## Li₂BeTiO₄ [I4̄, tetragonal]
HSE06 results
calculated minimum direct band gap: 6.88 eV
calculated Eg^SOC: 6.80 eV

## Cu2GaAlSe4 [I-4]
HSE06 results
calculated minimum direct band gap: 1.78 eV